{"formula": "In1 Pd3", "sg": "#225", "case": "on the lattice of Pd3Al", "xc": "DFT-r2SCAN", "mean distance to the closest neighbouring atom [angstrom]": 2.669, "average nearest-neighbor distance at the 8-coordinate In site [angstrom]": 2.669}
{"formula": "ZnAl10O16", "sg": "R3m", "case": "Ho on Zn's site, in the growth that favours it most", "xc": "r2SCAN with HSE06 band edges", "remark": "further charges may be stable", "defect formation energy ΔHD,q (q = +1, EF = EV) [eV]": -1.88}
{"formula": "Ge1 O3 Ra1", "sg": "#194", "xc": "DFT-r2SCAN", "net magnetization [μB/atom]": 0.00}
{"formula": "Cu3Fe4CmO12", "sg": "#204", "xc": "r2SCAN+U", "energy above the convex hull [meV atom⁻¹]": 30, "crystallographic density Dx [g/cm3]": 6.99, "M_tot [μB per formula unit]": 0.00, "formation energy with SOC [eV per atom]": -1.534}
{"formula": "As2Te1.5Se1.5", "sg": "#12", "case": "statistically disordered mixed crystal", "xc": "r2SCAN+rVV10", "volume per atom [Å³ per atom]": 27.0}
{"formula": "Cd1 O5 Se2", "sg": "#15", "case": "p-type transport", "xc": "r2SCAN + spin-orbit coupling", "thermoelectric power at 300 K and a carrier density of 1e+18 cm⁻³ [uV/K]": 707, "thermoelectric power at 300 K and a carrier density of 1e+19 cm⁻³ [uV/K]": 509, "thermoelectric power at 300 K and a carrier density of 1e+20 cm⁻³ [uV/K]": 312, "thermoelectric power at 300 K and a carrier density of 1e+21 cm⁻³ [uV/K]": 124}
{"formula": "Al3 In1 S4 Se2", "sg": "#8", "xc": "DFT-r2SCAN", "static relative permittivity": 7.0}
{"formula": "Mg1 Sc5 Zn3", "sg": "#193", "xc": "DFT-r2SCAN", "bare plasma frequency ωpl [eV]": 2.30, "Fermi velocity vF (rms) [×10⁵ m/s]": 2.05, "electrical resistivity times electron MFP [×10⁻¹⁶ Ω m²]": 20.7, "lowest Drude plasma frequency [eV]": 2.14, "largest intraband plasma frequency [eV]": 2.58, "ρλ along the most favorable axis [×10⁻¹⁶ Ω m²]": 17.2}
{"formula": "Sn on top of β-Ga2O3 (001)", "xc": "r2SCAN with HSE06 band edges", "remark": "this method failed its lab check", "Schottky barrier height for electrons [eV]": 1.11, "Schottky barrier height for holes [eV]": 3.07}
{"formula": "Se2 Te1", "sg": "#166", "case": "CB electrons", "xc": "HSE06 + spin-orbit coupling", "thermoelectric power at 900 K and a carrier density of 1e+18 cm⁻³ [uV/K]": -71, "thermoelectric power at 900 K and a carrier density of 1e+19 cm⁻³ [uV/K]": -122, "thermoelectric power at 900 K and a carrier density of 1e+20 cm⁻³ [uV/K]": -104}
{"formula": "Cu2 Ga1 Gd1 O7 Sr2", "sg": "#46", "xc": "r2SCAN and HSE06", "piezoelectric stress coefficient e33 maximized over crystal orientation [C/m²]": 0.64, "maximum longitudinal piezoelectric coefficient d33* [pC/N]": 3.3, "maximum shear piezoelectric coefficient d [pC/N]": 5.5, "absolute value of the hydrostatic piezoelectric charge coefficient [pC/N]": 0.4, "max. longitudinal piezo voltage constant g [mV m/N]": 22.5, "maximum thickness-mode electromechanical coupling coefficient k_t² [%]": 1.1}
{"formula": "Al1 As1 Ca1 O1", "sg": "#186", "xc": "DFT-r2SCAN", "effective mass of electrons [m0]": 0.33}